Computed values

- VScF6 (space group Fm-3m, No. 225): r²SCAN+U volume of the unit cell (Z = 4) 492.8 Å³
- WTa2S6 (space group Cm, No. 8): PBE+D3(BJ) volume of the unit cell (Z = 2) 326.5 Å³, volume per atom 18.14 Å³
- Al3Ga4NP6 (space group R3m, No. 160): MACE-MPA-0 (machine-learned potential) volume of the unit cell (hexagonal axes, Z = 3) 812.5 Å³
- Ti2CaBaO6 (space group P4/mmm, No. 123): DFT-PBE volume of the unit cell 123.4 Å³, number of formula units Z 1, volume per atom 12.34 Å³